Compound  Space group  Functional  Remark  p-type pinning level above the valence band edge [eV]  n-type doping limit (E<sub>CBM</sub> − E<sub>F</sub>) [eV]
sulvanite-type copper tantalum telluride  -  r2SCAN+rVV10 with HSE06 band edges  -  -0.28  0.25
magnesium silver antimonide (MgAgSb)  I-4c2, tetragonal  r2SCAN with HSE06 band edges  -  -0.26  0.11
CuInSe<sub>3</sub>Zr  Cmcm, orthorhombic  r2SCAN with HSE06 band edges  only lower bounds  -0.13  0.30
CuLaSTe  P2<sub>1</sub>/c, monoclinic  r2SCAN with HSE06 band edges  -  -0.37  0.36
germanium monosulfide (GeS)  P2<sub>1</sub>/m, monoclinic  r2SCAN+rVV10 with HSE06 band edges  The perfect crystal gains by a distortion that a defect or a carrier set off in another calculation, so it is probably unstable at 0 K, and these numbers are for the undistorted form  -0.77  0.12
Al4SnSe7  Pc  r2SCAN+rVV10 with HSE06 band edges  -  0.60  0.84